Calculated properties

Pt3Au (space group R-3m)
functional: r²SCAN
E above hull: 30 meV/atom
E_coh per atom: 5.09 eV atom⁻¹
total density of states (TDOS) at EF: 1.26 per eV per atom
γ_band: 11.88 mJ/(mol K²)
density ρ: 20.56 g/cc
formation enthalpy with spin-orbit coupling: 0.021 eV atom⁻¹

Ta4BTe4 (space group Pbam)
functional: r2SCAN+rVV10
E above hull: 10 meV/atom
E_coh per atom: 6.03 eV atom⁻¹
total density of states (TDOS) at EF: 0.45 per eV per atom
γ_band: 9.54 mJ/(mol K²)
density ρ: 9.28 g/cc
formation enthalpy with spin-orbit coupling: -0.516 eV atom⁻¹

Y2InSi2 (space group P4/mbm)
functional: r²SCAN
E above hull: 8 meV/atom
E_coh per atom: 4.74 eV atom⁻¹
total density of states (TDOS) at EF: 0.31 per eV per atom
γ_band: 3.65 mJ/(mol K²)
density ρ: 5.32 g/cc

Sr8P2N3 (space group C2/m)
functional: r2SCAN+rVV10
E above hull: 98 meV/atom
E_coh per atom: 3.75 eV atom⁻¹
total density of states (TDOS) at EF: 0.10 per eV per atom
γ_band: 3.1 mJ/(mol K²)
density ρ: 3.65 g/cc